First-principles data

Rb<sub>2</sub>PtUO<sub>6</sub> (Fm-3m) by DFT-r2SCAN => conventional cell volume 560.4 Å³, number of atoms in the cell 40, volume per atom 14.01 Å³
LiRhAl<sub>2</sub> (Fm-3m) by DFT-PBE => unit cell volume 219.6 Å³, number of formula units Z 4